First-principles data

compound, space group, method, volume-normalized absorption cross section of a small nanosphere in water (400–700 nm) [μm²/μm³], volume-normalized absorption cross section of a small nanosphere in water (700–1350 nm) [μm²/μm³]
Y3Mg7Ir4, C2/m, r2SCAN, 16, 4.7
tetragonal Ca₃MgSn₁₂, No. 123, r2SCAN, 8.5, 1.5